DFT results

LDA predicts that TaVSi2As2 [P4mm] has a cell volume of 87.62 Å³ and a number of formula units Z of 1.